crystal & space group & case & method & remark & result \\
\hline
Y8GaAs3Se4 & R-3m & - & r²SCAN & - & R at λ = 450 nm 31 %; R at λ = 550 nm 23 %; R at λ = 633 nm 23 %; R at λ = 650 nm 24 % \\
MoCoP & Pnma & - & r²SCAN & the magnetic order is undecided & magnetic moment 0.05 μB per atom \\
PtCrO4 & I41md & - & r²SCAN & - & ρλ product along the least favorable axis 31.8 ×10⁻¹⁶ Ω m²; current spin polarization 100 % \\
Y3PdZn8 & R3m & - & r²SCAN & - & ⟨q_Bader⟩(Y) 1.52 e; ⟨q_Bader⟩(Pd) -0.75 e; ⟨q_Bader⟩(Zn) -0.48 e \\
rhombohedral BN & - & uniaxial strain ε = -1.5% along [11-20] & rev-vdW-DF2 & - & strain energy E_s 5.457 meV atom⁻¹; uniaxial tensile stress (negative in compression) -13.09 GPa \\
HfTaPt4 & C2/m & - & r²SCAN & - & computed electronic band gap 0.00 eV \\
MoWCr4 & F-43m & SL with (m, n) = (1, 1) & PBEsol+DMFT & - & maximum dynamically screened moment of a d shell in the paramagnetic state 0.254 μ_B; max. d-shell μ_inst 1.953 μ_B; quasiparticle mass enhancement 1.206 \\
C28H26Pb2 & P-1 & - & HSE06+D3 & - & density 2.134 g/cm³; average nearest-neighbour interatomic distance 1.189 Å; lattice parameter a 5.803 Å; unit-cell parameter b 6.798 Å; cell length c 16.94 Å; mean distance between the lead site and the 4 closest atoms 2.208 Å \\
Ti3Cu4Si4 & Immm & - & r²SCAN & - & logarithmic volume derivative of the magnetic moment 3.35; bulk modulus (K) 154 GPa \\
V7N6 & R-3 & - & r²SCAN & - & elastic shear modulus 196 GPa; Young's modulus 481 GPa \\
crystalline W3AlN4 gate on a-HfO2, with 7 interfacial O atoms per nm² & - & - & r²SCAN & a learned potential made the glass & vacuum work function of the separated metal slab 5.926 eV \\
InAl2As2Sb & Pm & - & PBEsol & - & ΔH_f -0.23 eV/atom \\
Mg2ZnNiO4 & P2/m & - & r2SCAN+U & - & elastic shear modulus 108 GPa; Young's modulus 271 GPa; Poisson's coefficient ν 0.25; density 5.25 g/cm³; bulk modulus (K) 184 GPa; universal anisotropy index A^U 0.12 \\
Ga2HfBr6 & P-31m & - & HSE06 & - & computed min. direct gap 2.99 eV; computed E_g (with SOC) 2.91 eV; computed smallest direct gap including spin–orbit coupling (SOC) 2.91 eV \\
CeLu3Ru3 & R3m & - & r²SCAN & - & plasma frequency 3.15 eV; RMS Fermi velocity 4.13 ×10⁵ m/s; ρ_0λ product 21.6 ×10⁻¹⁶ Ω m²; min. plasma freq. 2.97 eV; highest plasma frequency ω_p in any direction 3.23 eV; resistivity–mean free path product along the best axis 20.5 ×10⁻¹⁶ Ω m² \\
WN2 & Fd-3m & interstitial Li & HSE06 & - & trap level E_t − E_v (+/0) 1.38 eV; trap depth E_c − E_t (+/0) 0.00 eV \\
Ca3Cu2O4Cl2 & I4/mmm & - & r2SCAN and HSE06 & - & highest longitudinal-optic (LO) polar mode frequency 690 cm^-1 \\
TiCrC2 & R-3m & - & r²SCAN & the magnetic order is undecided & magnetic moment 0.45 μB per atom \\
bcc Ta(100) surface & - & top layer Ta, then Ta & r²SCAN & - & mean in-plane tensile surface stress 1.6 N/m \\
Rb2CaCl2I2 & I4/mmm & neutral Cl vacancy, 35-atom cell & r²SCAN & - & computed max. energy gap near E_F 3.056 eV; computed energy of the lowest unoccupied state relative to the highest occupied state 1.061 eV \\
Pm-3m YPd3(111)/R-3m As(0001) interface & - & - & r2SCAN+rVV10 & - & ideal work of separation 1.68 J m-2; shortest interfacial contact distance 2.43 Å; contact potential difference Φ(YPd3) − Φ(As) -0.277 eV \\
RhBiAs & P21/c & - & r²SCAN & - & ΔH_f -0.41 eV/atom \\
Mg3CdO4 & P3m1 & - & WC & - & mean atomic volume 13.2 A^3/atom \\
TlBaPaS4 & I4mm & - & r2SCAN+rVV10 & - & energy above the hull (EAH) 47 meV atom⁻¹; E_coh per atom 5.08 eV/atom; density 5.44 g/cm³; DFT+SOC formation energy -1.675 eV/atom \\